Simulation summary

When half-Heusler ThRhSb is calculated with the relaxation of a second structure type (r2SCAN), the calculated change of the functional's gap to the ZrBeSi-type form is -0.91 eV and the change of volume to the ZrBeSi-type form is -5.7 %.